{"formula": "Pd2HfSb", "sg": "P4/mmm", "xc": "r²SCAN", "energy above hull (E_hull) [meV per atom]": 155, "atomisation energy per atom [eV per atom]": 4.90, "DOS at EF [per eV per atom]": 0.30, "bare Sommerfeld coefficient [mJ/(mol K²)]": 2.80, "mass density [g/cm3]": 11.43, "ΔHf (incl. SOC) [eV per atom]": -0.619}
{"formula": "hexagonal AsMoNi", "sg": "No. 189", "xc": "PBEsol+DMFT", "coefficient of the T-linear term in the electronic heat capacity [mJ/(mol K²)]": 7.656}